Calculated properties

Sc3GeS2 (Immm)
functional: r2SCAN
Sc root mean square displacement (1D RMSD) at 0 K: 0.046 Å
Ge root mean square displacement (1D RMSD) at 0 K: 0.038 Å
S root mean square displacement (1D RMSD) at 0 K: 0.048 Å

Ge7Si2C3 (Cm)
functional: PBEsol
formation energy: 0.4 eV atom⁻¹

FrCmTe2 (R-3m)
functional: r2SCAN+rVV10
M_tot: 0.00 μB per formula unit

HfZrFe2 (P4/mmm)
functional: r2SCAN+SOC
MAE density: 1.67 MJ/m³

langasite-type NbAl3Ca3Si2O14
functional: r2SCAN
largest thickness-shear coupling k²: 2.8 %
maximum effective transverse piezoelectric coefficient e_31,f: 0.73 C m⁻²
highest figure of merit for piezoelectric energy harvesting: 4.3 GPa

Au2YLa3 (Pmc21)
functional: r2SCAN
average Bader volume per La atom: 26.4 Å3
average Bader volume per Y atom: 20.8 Å3
average Bader volume per Au atom: 38.7 Å3

antimony(III) sulfide (Sb2S3) (C2/m), S_i defect, under the most favorable growth conditions for the defect
functional: r2SCAN+rVV10 with HSE06 band edges
energy of defect formation with the Fermi level at the gap centre: 0.38 eV

In2Ge2O7(110) covered by Pd3Sn(111)
functional: r2SCAN+rVV10 with HSE06 band edges
remark: this method failed a lab check: a barrier's change between two metals on one substrate
n-type Schottky barrier height: 0.396 eV
p-type Schottky barrier height: 3.48 eV

Sn5Rh3Tb2 (Cmc21)
functional: r2SCAN
average volume per atom: 21 Å^3/atom

NiScAs2 (P4/nmm)
functional: r2SCAN
elastic constant C11: 174 GPa
elastic constant C12: 65.3 GPa
elastic constant C13: 78.8 GPa
elastic constant C33: 153 GPa
elastic constant C44: 55.3 GPa
elastic constant C66: 49.7 GPa

GaInY4O (Cmcm)
functional: r2SCAN
formation energy: -1.3 eV atom⁻¹

RuFeLaSrO6 (Pc)
functional: r2SCAN+U
band gap pressure coefficient: -8.0 meV/GPa
calculated band gap volume deformation potential: 1.42 eV
calculated direct-gap volume deformation potential a_V: 1.11 eV
logarithmic derivative of the magnetic moment with respect to volume: 0.14
bulk modulus (K): 177 GPa